DFT results

rhombohedral KNbO3 (space group R3m) by r²SCAN (remark: signs depend on the cell's orientation) => second harmonic generation (SHG) coefficient d33 18.5 pm/V, second harmonic generation (SHG) coefficient d31 12.4 pm/V, second harmonic generation (SHG) coefficient d22 -5.35 pm/V
ZnCdSeS (space group P3m1, No. 156) by r²SCAN (remark: signs depend on the cell's orientation) => second harmonic generation (SHG) coefficient d33 35.3 pm/V, second harmonic generation (SHG) coefficient d22 3.07 pm/V, second harmonic generation (SHG) coefficient d31 1.05 pm/V
orthorhombic Ti₃Bi₄O₁₂ (space group Aea2, No. 41) by r²SCAN (remark: signs depend on the cell's orientation) => second harmonic generation (SHG) coefficient d33 -16.4 pm/V, second harmonic generation (SHG) coefficient d32 -2.74 pm/V, second harmonic generation (SHG) coefficient d31 0.53 pm/V
BeZn₄S₅ (space group I4̄m2, No. 119) by r²SCAN (remark: signs depend on the cell's orientation) => second harmonic generation (SHG) coefficient d31 -7.67 pm/V
Ag2InAsS4 (space group P1) by r²SCAN (remark: signs depend on the cell's orientation) => second harmonic generation (SHG) coefficient d33 36.3 pm/V, second harmonic generation (SHG) coefficient d32 -34.3 pm/V, second harmonic generation (SHG) coefficient d16 -30.3 pm/V, second harmonic generation (SHG) coefficient d12 -17.8 pm/V
ordered Sn₀.₅Si₀.₅Se₂ (space group P4̄2c, No. 112) by r²SCAN (remark: signs depend on the cell's orientation) => second harmonic generation (SHG) coefficient d14 24.2 pm/V
Ag2AlBS4 (space group I-4) by r²SCAN (remark: signs depend on the cell's orientation) => second harmonic generation (SHG) coefficient d14 6.96 pm/V, second harmonic generation (SHG) coefficient d31 -2.51 pm/V
Bi2OSF2 (space group Pmc21) by r²SCAN (remark: signs depend on the cell's orientation) => second harmonic generation (SHG) coefficient d33 -15.6 pm/V, second harmonic generation (SHG) coefficient d32 6.09 pm/V, second harmonic generation (SHG) coefficient d31 -4.23 pm/V
In₆Ca₂BaO₁₂ (space group P6̄, No. 174) by r²SCAN (remark: signs depend on the cell's orientation) => second harmonic generation (SHG) coefficient d22 -0.71 pm/V, second harmonic generation (SHG) coefficient d11 0.16 pm/V
NbSb₃P₆O₂₄ (space group R3, No. 146) by r²SCAN (remark: signs depend on the cell's orientation) => second harmonic generation (SHG) coefficient d33 -1.62 pm/V, second harmonic generation (SHG) coefficient d31 0.71 pm/V, second harmonic generation (SHG) coefficient d22 0.56 pm/V, second harmonic generation (SHG) coefficient d11 -0.10 pm/V
V₃O₁₀As (space group P4̄m2, No. 115) by r²SCAN (remark: signs depend on the cell's orientation) => second harmonic generation (SHG) coefficient d31 -3.42 pm/V
wurtzite GaN by r²SCAN (remark: signs depend on the cell's orientation) => second harmonic generation (SHG) coefficient d33 3.55 pm/V, second harmonic generation (SHG) coefficient d31 -2.32 pm/V